Simulation summary

Compound	Symmetry	System	Method	Remark	Result	expt.
tetragonal AlBCu2Se4	I-4	-	r2SCAN+rVV10	-	maximum acousto-optic figure of merit M_2 for longitudinal waves 12.16 10⁻¹⁵ s³/kg; Brillouin figure (n⁷p²/ρv)_max 200.6 10⁻⁹ m² s/kg; orientation-averaged dn/dp -0.85 10⁻³ per GPa; maximum stress-optic coefficient 26.6 per TPa	-
cubic F6Mo	-	-	the Bethe-Salpeter equation for an X-ray absorption spectrum (on r2SCAN's bands)	-	Bethe–Salpeter F 1s photoabsorption cross section at the lowest-energy peak 2.02 Mb	-
hexagonal HfTa2	P-62m	-	r2SCAN+rVV10	doubtful: it includes the strain energy of another functional's geometry	formation energy per atom 0.28 eV atom⁻¹	-
B2 BaTe (110)	-	top layer BaTe, then BaTe, from the bulk band edges	r2SCAN+rVV10	-	surface ionisation energy 3.94 eV	BaTe (cubic, Fm-3m): surface ionisation energy = 4.8 eV (298 K, photoelectric threshold)
rhombohedral Bi3Ga4P	R3m	-	r2SCAN meta-GGA	-	formation energy per atom -0.05 eV atom⁻¹	-
tetragonal InSb2Zn	I-42d	-	r2SCAN+rVV10	-	maximum ρλ over the transport axes 19.2 ×10⁻¹⁶ Ω m²	-
orthorhombic O6ScY3	Cmc21	magnesium substitutional on yttrium, Wyckoff position 8b at (0.2, 0.39, 0.05)	HSE06 hybrid DFT	-	transition level (1+/1-) above E_v 1.00 eV; transition level (1+/1-) below E_c 4.39 eV	-
rhombohedral O3TiV	R3c	-	DFT (PBEsol)	-	maximum site-projected spin moment 1.327 μ_B	-
ScAgBi2	P4/mmm	-	r2SCAN meta-GGA	-	DOS(E_F) 0.54 per eV per atom	-
Cr2Mn	Cmcm	-	r2SCAN meta-GGA	-	largest sphere-integrated spin magnetisation 3.63 μ_B	-
orthorhombic BaCuS3Ti	Cmcm	-	r2SCAN meta-GGA	-	shear modulus μ 40.8 GPa; tensile modulus 102 GPa; Poisson ratio (ν) 0.25; D_calc 4.65 g/cm^3; bulk modulus 67.9 GPa; universal anisotropy factor A_U 0.30	-
CaS	P63/mmc	-	the study of doping limits (r2SCAN, against HSE06's band edges)	-	n-type pinning energy below the CBM -1.16 eV	-
CsVO3	Pbcm	-	the Bethe-Salpeter equation for an X-ray absorption spectrum (on r2SCAN's bands)	at one of O's 3 sites	Bethe–Salpeter O 1s photoabsorption cross section at the lowest-energy peak 1.87 Mb	-
tetragonal OsP2RuSr	I-4m2	-	r2SCAN meta-GGA	-	maximum ρλ over the transport axes 24.0 ×10⁻¹⁶ Ω m²	-
rhombohedral CFK3O3	R-3c	-	r2SCAN meta-GGA	-	energy spacing of the two uppermost valence bands 0.00 eV	-
orthorhombic NiPd2Ti3	Cmmm	-	r2SCAN meta-GGA	-	calculated band gap E_g 0.00 eV	-
ZnTe(110) [F-43m] with a CuInTe2(110) [I-42d] overlayer	-	-	r2SCAN+rVV10	-	valence band lineup (CuInTe2 measured from ZnTe) 0.53 eV	-
Pt3Zn	C2/m	-	r2SCAN meta-GGA	-	density of states at the Fermi level with spin-orbit coupling 0.78 per eV per atom; atomization energy per atom with SOC 4.53 eV atom⁻¹	-
cubic AsCe6Mg23	Fm-3m	-	r2SCAN meta-GGA	-	Ce 5d orbital occupancy per atom 2.8; centroid of the occupied Ce 5d PDOS (E_F = 0) -1.35 eV; Ce 4f orbital occupancy per atom 1.2; centroid of the occupied Ce 4f PDOS (E_F = 0) -0.52 eV; As 4s orbital occupancy per atom 1.5; centroid of the occupied As 4s PDOS (E_F = 0) -10.50 eV	-
hexagonal Sc3Si3V2	P63/mcm	-	r2SCAN meta-GGA	-	mean atomic volume 16.6 Å³ per atom	-
monoclinic CdCl4V	C2/m	-	r2SCAN+U+rVV10 shifted to the HSE06 gap	-	refractive index in the long-wavelength limit 1.87; electronic dielectric constant 3.49; index of refraction at 589 nm 1.91; static electronic birefringence 0.080; Δn(589 nm) 0.094; V-number 33	-
monoclinic BeP2	C2/c	-	r2SCAN with spin–orbit coupling	The undoped crystal's own electrons and holes change the coefficient by 10 μV/K or more up to 10¹⁸ per cm³ at 900 K, and the second set's often at heavier doping and lower temperature too. Those values hang on the gap, and on giving electrons and holes the same relaxation time. r2SCAN usually makes a gap too narrow. HSE06 gives these bands a gap of 1.53 eV	S (undoped, highest-σ direction, 600 K) -13 μV/K; S (undoped, highest-σ direction, 900 K) 38 μV/K; thermopower S at 600 K (undoped, direction of second-highest electrical conductivity) 111 μV/K; thermopower S at 900 K (undoped, direction of second-highest electrical conductivity) 83 μV/K; Seebeck coefficient α without doping (third most conductive axis, T = 600 K) 68 μV/K; Seebeck coefficient α without doping (third most conductive axis, T = 900 K) 10 μV/K	-
tetragonal Cs2PSbYb2	P4mm	-	r2SCAN+rVV10	-	centroid of the occupied Sb 5s PDOS (E_F = 0) -9.33 eV; Sb 5p orbital occupancy per atom 4.2; centroid of the occupied Sb 5p PDOS (E_F = 0) -2.49 eV; P 3p orbital occupancy per atom 4.2; centroid of the occupied P 3p PDOS (E_F = 0) -2.75 eV	-
alpha-Bi	-	-	revPBE	-	v_L 2.01 km s⁻¹; S-wave velocity V_S 1.06 km s⁻¹; Θ_D 96.7 K	longitudinal speed of sound = 2.18 km/s (plate (bulk) velocity), transverse speed of sound = 1.1 km/s (polycrystal, 293 K), Debye temperature = 119 K (low-temperature value)